r²SCAN gives PuIn3 (Pm-3m) a conventional cell volume (4 atoms) of 101.1 Å³ and a volume per atom of 25.27 Å³.
PET-OMat-S (machine-learned potential) predicts that Ta3Ti2 (I4/mmm) (remark: doubtful: it relaxed to a cell whose proportions differ from the given one's by over 8%) has a conventional cell volume of 177.7 Å³, a number of atoms in the cell of 10 and a volume per atom of 17.77 Å³.
PET-MAD-S 1.6+D3(BJ) (machine-learned potential) gives ScGe2NbO8 (I-4) a unit cell volume of 238.4 Å³ and a number of formula units Z of 2.
HSE06 gives Sr3Ga2As4 (C2/m) a cell volume V of 505.9 Å³ and a number of atoms in the cell of 18.
HSE06 predicts that Mg4As7P (P1) has a unit cell volume (12 atoms) of 316.3 Å³.
r²SCAN predicts that La5Ru2In (I4/mcm) has a unit cell volume (Z = 4) of 935.4 Å³.
SevenNet-l3i5+D3(BJ) (machine-learned potential) gives ThZrN2I2 (P4mm) a volume of the unit cell of 144.2 Å³, a number of formula units Z of 1 and a volume per atom of 24.04 Å³.
r²SCAN+U predicts that Mn6O5F7 (P1) has a conventional cell volume (Z = 1) of 207.2 Å³.
r²SCAN gives LiSc8(NH)(NH2)3F20 (P1) a cell volume (Z = 1) of 483.6 Å³.
r²SCAN+rVV10 predicts that Rb8As2Se (Immm) has a conventional cell volume of 841.9 Å³ and a number of formula units Z of 2.
PET-OMat-S (machine-learned potential) predicts that WMo3CrC5 (Amm2) has a conventional cell volume (Z = 2) of 200.4 Å³.
MACE-MPA-0 (machine-learned potential) predicts that InSnI3 (R-3) has a cell volume V (hexagonal axes) of 1433 Å³ and a number of formula units Z of 6.
r²SCAN+U predicts that Ni5Ti3O12 (R3) has a unit-cell volume (hexagonal axes, 60 atoms) of 592.8 Å³.
PBE gives BiCuOS (P4/nmm) a unit cell volume (8 atoms) of 131.5 Å³.
vdW-DF-cx gives Re2C (P6_3/mmc) a unit cell volume (6 atoms) of 68.82 Å³.
r²SCAN predicts that SrTa4O11 (P6322) has a volume of the unit cell of 419.8 Å³ and a number of atoms in the cell of 32.
PBE+D3(BJ) predicts that wurtzite GaSb (P63mc) has a unit cell volume of 114.9 Å³, a number of formula units Z of 2 and a volume per atom of 28.73 Å³.
PBEsol gives MgTiB4 (Pmmm) a cell volume of 53.01 Å³ and a number of formula units Z of 1.
SCAN+rVV10 gives GaAl3As4 (P-43m) a volume of the conventional unit cell of 181.4 Å³, a number of formula units Z of 1 and a volume per atom of 22.68 Å³.
r²SCAN+rVV10 gives Fe(BC4N4)2·2H2O (I-42d) a volume of the unit cell (100 atoms) of 1346 Å³.
PBEsol predicts that Ta3FeCo7Sn (R3m) has a unit cell volume (hexagonal axes, 36 atoms) of 447.6 Å³.
r²SCAN+D3(BJ) predicts that CsBr (P6_3/mmc) has a volume of the conventional unit cell of 238.0 Å³, a number of atoms in the cell of 4 and a volume per atom of 59.51 Å³.
PBEsol predicts that Pt6Ag2Zn (Fmmm) has a conventional cell volume (Z = 4) of 544.3 Å³.
r²SCAN predicts that Co8N (Fm-3m) has a unit cell volume of 368.6 Å³ and a number of atoms in the cell of 36.